Calculated properties

Ag2In3 (P-3m1)
functional: PBEsol
cell volume V: 111.4 Å³
number of atoms in the cell: 5

rhombohedral barium titanate
functional: rigid-ion Morse (force field)
remark: doubtful
cell volume V (hexagonal axes): 192.3 Å³
number of atoms in the cell: 15